Ti$_{4}$TaWAl$_{6}$ (C2/m) by DFT-r2SCAN => mean distance from Ta to its 12 nearest neighbours 2.820 Å, mean distance from W to its 12 nearest neighbours 2.808 Å